compound; space group; system; functional; average isomer shift relative to EuF3 [mm/s]
orthorhombic LaEu3Si4; Pmm2, #25; 151Eu Mössbauer spectrum; r2SCAN; -7.6